## θ-Al2O3 (space group C2/m), Mg on Al's site next to a vacancy of O
DFT (r2SCAN) results
binding energy (positive if they attract) (Mg_Al(-1) + v_O(+2) → Mg_Al–v_O(+1)): 1.30 eV
binding energy (positive if they attract) (Mg_Al(-1) + v_O(0) → Mg_Al–v_O(-1)): 0.39 eV

## Pd7ScSr2P3 (space group No. 119), neutral phosphorus monovacancy (5-fold site), 26 atoms per supercell
DFT (PBEsol) results
density of states within about 0.4 eV of the Fermi level: 0.416 states/eV per atom

## orthorhombic YLaO3
first-order quasi-harmonic phonons in HSE06 (with r2SCAN's k-mesh correction) results
volume at 300 K with vibrations by HSE06: 15.32 Å³ per atom
share of the positive part of the expansion at 300 K that modes with a negative Grüneisen parameter cancel, by HSE06: 0.00 %

## dashkovaite (C2H6MgO6)
r2SCAN+rVV10 results
isochoric specific heat at 298 K: 1.22 J/(g K)

## Ca3Te2S (space group No. 164)
r2SCAN+rVV10 results
isochoric specific heat at 298 K: 0.350 J/(g K)

## Nb2Se9 (space group C2/c)
hybrid DFT (HSE06) results
calculated band gap: 1.39 eV

## In2ZnNi2 (space group No. 71)
DFT (r2SCAN) results
colour CIELAB (L*): 76
colour CIELAB (a*): 1
colour CIELAB (b*): 3
colour CIELAB (C*): 4

## Co3CuSi8 (space group P4/mmm)
DFT (r2SCAN) results
density: 5.01 g/cm³
energy above competing phases: 27 meV/atom
cohesive energy: 4.90 eV/atom
states at Fermi level: 0.20 per eV per atom

## L21 AlHfCu2
DFT (r2SCAN) results
shear modulus: 59 GPa
Young's modulus: 155 GPa

## LuLiFr2Cl6 (space group No. 225)
r2SCAN+rVV10 results
energy of formation: -2.49 eV/atom

## Pt9MnTi2 (space group No. 123)
DFT (r2SCAN) results
log moment slope with log volume: 0.30
hydrostatic bulk modulus: 245 GPa

## UP4S12 (space group No. 88), (101)-oriented surface, terminated by 2 S, with S and P beneath
r2SCAN+rVV10 results
tensile surface stress averaged over directions: 0.3 N/m

## ordered In1.5Ga0.5O3 (space group No. 206), (111)-oriented surface, terminated by 3 O, with 3 O and 6 O beneath, from the bulk band edges
hybrid DFT (HSE06) results
surface ionization energy: 7.52 eV

## PdY2CaO6 (space group No. 14)
DFT (r2SCAN) results
electron density of states mass: 8.4 m_e
effective density of conduction states at 300 K: 6.1e+20 per cm³
distance to the next conduction band: 0.00 eV
hole mass: 2.0 m_e
hole density of states mass: 1.9 m_e
effective density of valence states at 300 K: 6.6e+19 per cm³

## V3KO7 (space group No. 12)
r2SCAN+U results
magnetisation: 0.16 T

## Cs2CuH3 (space group P63/mmc)
r2SCAN+rVV10 results
quadrupole coupling size (H): 0.060 MHz
highest NQR line (H): 0.047 MHz

## ordered Mg0.75Zn0.25S (space group No. 215), temperature: 300 K
DFT (r2SCAN) results
lattice thermal conductivity: 18 W/(m K)
isotopically pure lattice thermal conductivity: 19 W/(m K)
lattice thermal conductivity in 100 nm grains: 9.3 W/(m K)
lattice thermal diffusivity: 11 mm²/s
isochoric heat capacity: 1.67 MJ/(m³ K)
heat capacity weighted anharmonic linewidth percent of frequency: 0.78

## CuYSe2 (space group No. 14)
r2SCAN+SOC results
valence spin splitting: 0.00 meV
valence spin splitting coefficient α: 0.00 eV Å
conduction spin splitting: 0.00 meV
conduction spin splitting coefficient α: 0.00 eV Å

## GaAl3N4 (space group Pm)
r2SCAN shifted to the HSE06 gap results
onset of direct absorption at 1 per μm: 4.95 eV
calculated onset above band gap: 0.02 eV
onset of direct absorption at 10 per μm: 5.73 eV
direct absorption at 589 nm: 0.00 per μm
efficiency of an ideal solar cell 0.5 μm thick by direct absorption: 0.0 %

## Al3InP2Sb2 (space group No. 5)
DFT-LDA results
volume: 24.9 Å³/atom

## VPuF6 (space group No. 12)
r2SCAN+U results
electrons per atom (filled shells, Pu 6d): 0.8
band centre from the valence band top (filled shells, Pu 6d): -5.85 eV
electrons per atom (filled shells, Pu 5f): 5.2
band centre from the valence band top (filled shells, Pu 5f): -0.44 eV
electrons per atom (filled shells, V 3d): 2.9
band centre from the valence band top (filled shells, V 3d): -2.99 eV

## C9H6CrO3 (space group No. 11)
DD-RSH-CAM results
calculated smallest direct gap: 6.193 eV

## SnIr4Sr2Sb3 (space group No. 115), Mössbauer hyperfine parameters of 193Ir
DFT (r2SCAN) results
mean isomer shift against Ir metal: -0.59 mm/s

## a-Be0.8La0.2O0.67N0.29 in contact with 4H-SiC
r2SCAN with hybrid band edges results
remark: a learned potential made the glass
hole barrier: 1.179 eV